DFT results

Formula & Space group & Functional & Remark & Total magnetic moment per atom [μ_B/atom] \\
\hline
trigonal YRh$_{2}$O$_{6}$ & P$\bar{3}$1m & r²SCAN & the magnetic order is undecided & 0.00 \\
cubic SrIrSi & P2$_{1}$3 & r²SCAN & - & 0.00 \\
rhombohedral Li$_{8}$Tc & R$\bar{3}$ & r²SCAN & - & 0.00 \\
monoclinic Rb$_{2}$Se$_{5}$ & C2/m & r2SCAN+rVV10 & - & 0.00 \\